DFT results

When P42/mnm TiO2(101) on P63/mmc Ru(0001) is calculated with r²SCAN+rVV10 (remark: it rests on a soft mode; an idealized interface; this method failed its lab check), the inverse interface capacitance (electronic and ionic response) is -0.8 m²/F and the interface contribution to EOT (relaxed ions) is -0.3 Å.